* rhombohedral Cu2SnWO6 (R-3, #148): LAK volume of the conventional unit cell (hexagonal axes) 336.7 Å³, number of atoms in the cell 30
* La2CuO4 (Cmce): PBE unit cell volume (Z = 4) 392.1 Å³
* Ta4NbW3Ir2 (Amm2): HSE06 conventional cell volume (Z = 2) 329.8 Å³
* trigonal NbCrN2 (P3m1, #156): PBE volume of the unit cell 47.88 Å³, number of atoms in the cell 4, volume per atom 11.97 Å³
* triclinic Ag2HgGeTe3S (P1, #1): r2SCAN unit cell volume (8 atoms) 237.5 Å³
* orthorhombic ScHf3Ti2 (Amm2, #38): PET-OMAD-S (machine-learned potential) unit-cell volume 242.2 Å³, number of formula units Z 2
* chalcopyrite NaPN2: PET-MAD-S 1.6 (machine-learned potential) volume of the conventional unit cell 171.1 Å³, number of atoms in the cell 16, volume per atom 10.69 Å³
* CuZnBr4 (I-4): r2SCAN+rVV10 unit cell volume (Z = 2) 341.3 Å³
* tetragonal SrMg4Ge3 (P4/mmm, #123): PBEsol volume of the unit cell (8 atoms) 178.6 Å³
* monoclinic Fe7Co (P2/m, #10): PBE cell volume 91.76 Å³, number of formula units Z 1
* orthorhombic Sr2CaNSb (Imma, #74): PBEsol unit cell volume 511.9 Å³, number of atoms in the cell 20
* tetragonal Ba2Co2OSe2F2 (I4/mmm, #139): HSE06 unit-cell volume (18 atoms) 342.2 Å³
* monoclinic Na3Li3ZnGa2 (Cm, #8): PBEsol unit-cell volume 392.7 Å³, number of atoms in the cell 18
* orthorhombic CsTaSeS2 (Cmc2_1, #36): r2SCAN+rVV10 cell volume V (Z = 4) 568.2 Å³, volume per atom 28.41 Å³
* hexagonal MoC (P6_3mc, #186): SevenNet-l3i5 (machine-learned potential) volume of the conventional unit cell 97.54 Å³, number of atoms in the cell 8
* cubic ZrAu3S4 (P-43m, #215): OFR2 volume of the unit cell (8 atoms) 204.8 Å³